crystal, space group, system, functional, result
palladium monogermanide, P4/nmm, -, PBEsol, ρλ perpendicular to the c-axis 18.52 10⁻¹⁶ Ω m²; product of resistivity and electron mean free path along the c direction 13.95 10⁻¹⁶ Ω m²
rock-salt titanium(III) nitride, -, +1.5% biaxial (001) strain at constant perpendicular cell length, r2SCAN, ρλ perpendicular to the c-axis 6.201 10⁻¹⁶ Ω m²; product of resistivity and electron mean free path along the c direction 6.057 10⁻¹⁶ Ω m²; strain energy per atom 9.690 meV/atom; half-trace of the in-plane stress tensor (compression negative) 10.35 GPa
Al1 Au1 Sc2, P4/mmm, -, PBEsol, ρλ perpendicular to the c-axis 18.48 10⁻¹⁶ Ω m²; product of resistivity and electron mean free path along the c direction 10.97 10⁻¹⁶ Ω m²